Simulation summary

Crystal & Space group & Method & Cell volume (12 atoms) [Å³] \\
\hline
PbS2 & Pa-3 & DFT (r2SCAN) & 332.0 \\